DFT results

pyrite-type MgO₂; HSEsol; cell volume V (Z = 4): 110.3 Å³; volume per atom: 9.190 Å³
cubic MgAg₂In in Fm3̄m; PBE; unit cell volume: 310.1 Å³; number of formula units Z: 4
rhombohedral GaBP₂ in R3m; optPBE-vdW; cell volume (hexagonal axes): 195.5 Å³; number of formula units Z: 3
monoclinic Ag₂ZnSiSO₃ in Pc; MACE-MPA-0+D3(BJ) (machine-learned potential); unit cell volume (16 atoms): 231.8 Å³
orthorhombic SrCa₃S₄ in Cmmm; r2SCAN; volume of the conventional unit cell: 387.7 Å³; number of atoms in the cell: 16; volume per atom: 24.23 Å³
TbScGe in I4/mmm; r2SCAN; unit cell volume: 279.7 Å³; number of formula units Z: 4; volume per atom: 23.31 Å³
r-BN in R3m; LDA; cell volume V (hexagonal axes, 6 atoms): 50.97 Å³
Zr2N in P-3m1; PBEsol; volume of the conventional unit cell (Z = 1): 47.89 Å³
rhombohedral In₄AlAsSb₄ in R3m; PBEsol; cell volume V (hexagonal axes): 965.8 Å³; number of formula units Z: 3
Li3Cr2FeO6 in C2/m; PBE+U; cell volume V: 221.5 Å³; number of formula units Z: 2
monoclinic As₃Al₂N₃P₂ in Cm; r2SCAN; unit cell volume: 339.7 Å³; number of atoms in the cell: 20
hexagonal TiAl in P6̄m2; PBE; cell volume (2 atoms): 33.34 Å³; volume per atom: 16.67 Å³